Within r2SCANh, of the electrons alone, at long wavelengths, TiGeWO<sub>6</sub> (space group Cc, monoclinic) is found to have a birefringence of 0.212 and a refractive index of 2.431.
Y<sub>2</sub>Mo<sub>3</sub>O<sub>12</sub> (space group Pba2, orthorhombic) was studied in r2SCANh, of the electrons alone, at long wavelengths, where its birefringence equals 0.046 and its refractive index equals 1.773. In experiments on Y2Mo3O12 (phase not stated), the refractive index is 2.031 (at 589 nm).
MgSi<sub>2</sub>O<sub>5</sub> (space group Cmme, orthorhombic) was studied in r2SCAN, of the electrons alone, at long wavelengths, where its birefringence equals 0.033 and its refractive index equals 1.480.
Within HSEsol, of the electrons alone, at long wavelengths, Nd<sub>3</sub>AlS<sub>6</sub> (space group Cmc2<sub>1</sub>, orthorhombic) is found to have a birefringence of 0.049 and a refractive index of 2.372.
Within r2SCAN, of the electrons alone, at long wavelengths, HfP<sub>2</sub>O<sub>7</sub> (space group P2<sub>1</sub>/c, monoclinic) is found to have a birefringence of 0.063 and a refractive index of 1.636.